Simulation summary

NdBr₂F (space group R3m) / r2SCAN+rVV10 / unit-cell volume (hexagonal axes, 12 atoms) 307.3 Å³ / volume per atom 25.61 Å³
Zr₂TiRh (space group P4/mmm) / AM05 / unit-cell volume 72.82 Å³ / number of formula units Z 1
K₂TlPaF₈ (space group I4̄m2) / r2SCAN / unit-cell volume 431.3 Å³ / number of formula units Z 2
KSb₃O₅ (space group P2₁/c) / r2SCAN / unit-cell volume (36 atoms) 686.9 Å³ / volume per atom 19.08 Å³
Au₂Zn₂In (space group P4/mbm) / PET-OMat-S (machine-learned potential) / unit-cell volume (Z = 2) 186.1 Å³
ScSi₂ (space group Cmcm) / MACE-MPA-0 (machine-learned potential) / unit-cell volume 198.5 Å³ / number of atoms in the cell 12
kyanite (Al₂SiO₅) (space group P1̄) / PBE / unit-cell volume 306.4 Å³ / number of atoms in the cell 32 / volume per atom 9.576 Å³
NaMg₃InTe₅ (space group P2₁) / r2SCAN+rVV10 / unit-cell volume 1401 Å³ / number of atoms in the cell 40